DFT results

Eu3Cu2Zn2P4 (space group P-3m1), (10-11) slab, terminated by Eu (out of EuP), with Cu, P (out of EuP) and P beneath | DFT-r2SCAN | moment within spheres of topmost atoms (Eu): 6.89 μB
alpha-NaFeO2-type KCeS2, (10-11) slab, terminated by half a layer of K, with S beneath | r²SCAN+rVV10 | moment within spheres of topmost atoms (Ce): 0.99 μB
FeB (space group I41/amd), (101) slab, Fe-terminated, with B and Fe beneath | DFT-r2SCAN | moment within spheres of topmost atoms (Fe): 2.29 μB
Tl2Fe3S4 (space group Ibam), (110) slab, Fe-terminated, with 2 S, Tl and Fe beneath | DFT-r2SCAN | moment within spheres of topmost atoms (Fe): 3.22 μB
MgMn(CO3)2 (space group R-3), (01-12) surface, ending in half a plane of C2O2 over 2 O | r²SCAN+U | moment within spheres of topmost atoms (Mn): 4.25 μB
NiAs-type CrSe (space group P63/mmc), (0001) surface, ending in half a plane of Se over Cr | DFT-r2SCAN | moment within spheres of topmost atoms (Cr): 3.56 μB
VGa (space group P4/mmm), (101) surface, ending in VGa over VGa | DFT-r2SCAN | moment within spheres of topmost atoms (V): 1.94 μB
Cr4GeTe8 (space group F-43m), (110) slab, terminated by Te (out of CrTe2), with CrTe (out of CrTe2) and Cr2GeTe4 beneath | r²SCAN+rVV10 | moment within spheres of topmost atoms (Cr): 3.22 μB
tetragonal Heusler Rh2CoSb, (112) slab, Rh2CoSb-terminated, with Rh2CoSb beneath | DFT-r2SCAN | moment within spheres of topmost atoms (Co): 2.15 μB
Co5Ni2 (space group C2/m), (112) slab, Co5Ni2-terminated, with Co5Ni2 beneath | DFT-r2SCAN | moment within spheres of topmost atoms (Ni): 0.81 μB | moment within spheres of topmost atoms (Co): 2.02 μB
Ho2Cu(SO4)2(TeO3)2 (space group P-1), (001) surface, ending in Ho over O | DFT-r2SCAN (remark: 4f moments left out) | moment within spheres of topmost atoms (Cu): 0.68 μB
alpha-Cu2P2O7 (space group C2/c), (10-1) slab, O-terminated, with O (out of CuO), O (out of PO), P (out of PO), Cu (out of CuO) and O beneath | DFT-r2SCAN | moment within spheres of topmost atoms (Cu): 0.63 μB
Co2P2O7 (space group P-1), (001) slab, terminated by 2 O, with Co beneath | r²SCAN+U | moment within spheres of topmost atoms (Co): 2.56 μB
Ni2Pt3Zn (space group P4/mmm), (100) surface, ending in half a plane of Ni2Zn over 3 Pt | DFT-r2SCAN | moment within spheres of topmost atoms (Ni): 1.12 μB
Cu2Mg7O9 (space group P-1), (1-21) slab, terminated by 2 O, with Cu2Mg7O5 beneath | DFT-r2SCAN | moment within spheres of topmost atoms (Cu): 0.61 μB
CuMnHfSe4 (space group Imma), (011) surface, ending in half a plane of Mn over Cu | DFT-r2SCAN | moment within spheres of topmost atoms (Mn): 4.11 μB
FePdTeO6 (space group P42nm), (100) slab, O-terminated, with 2 O beneath | DFT-r2SCAN | moment within spheres of topmost atoms (Pd): 0.42 μB | moment within spheres of topmost atoms (Fe): 3.53 μB
Ca5CoO6 (space group C2/m), (10-1) slab, Ca5CoO6-terminated, with Ca5CoO6 beneath | r²SCAN+U | moment within spheres of topmost atoms (Co): 2.58 μB
Ni8Ir (space group I4/mmm), (110) slab, terminated by 3 Ni, with Ni2Ir beneath | DFT-r2SCAN | moment within spheres of topmost atoms (Ni): 0.87 μB | moment within spheres of topmost atoms (Ir): 0.84 μB
double perovskite Ba2MnWO6 (space group Fm-3m), (111) slab, terminated by half a layer of Mn, with BaO3 beneath | r²SCAN+U | moment within spheres of topmost atoms (Mn): 3.75 μB
CeSn3 (space group Pm-3m), (100) slab, terminated by half a layer of CeSn, with 2 Sn beneath | DFT-r2SCAN | moment within spheres of topmost atoms (Ce): 1.13 μB
ZrTi2Al4 (space group I4/mmm), (100) surface, ending in 2 Al over ZrTi2 | DFT-r2SCAN | moment within spheres of topmost atoms (Ti): 0.56 μB
tetragonal MnCuAs (space group P4/nmm), (100) slab, terminated by half a layer of MnCuAs, with MnCuAs beneath | DFT-r2SCAN | moment within spheres of topmost atoms (Mn): 3.93 μB
TiVO3 (space group R-3), (10-11) slab, O-terminated, with V beneath | r²SCAN+U | moment within spheres of topmost atoms (V): 1.98 μB
Sr3RhTi2O9 (space group P-3m1), (0001) surface, ending in half a plane of Rh over SrO3 | DFT-r2SCAN | moment within spheres of topmost atoms (Rh): 0.39 μB
CrV3Se6 (space group P-1), (2-11) slab, terminated by 3 Se, with CrV3 beneath | DFT-r2SCAN | moment within spheres of topmost atoms (Cr): 3.40 μB
V3Sn (space group Cmcm), (010) slab, VSn-terminated, with 2 V beneath | DFT-r2SCAN | moment within spheres of topmost atoms (V): 1.81 μB
CrThS3 (space group Pnma), (100) slab, terminated by 2 S, with Th and S beneath | DFT-r2SCAN | moment within spheres of topmost atoms (Cr): 3.21 μB
Fe2AlO4 spinel, (111) slab, terminated by half a layer of Fe, with 4 O beneath | DFT-r2SCAN | moment within spheres of topmost atoms (Fe): 3.25 μB